Simulation summary

PBEsol gives WMo3 in P2/m a cell volume of 61.65 Å³ and a number of formula units Z of 1.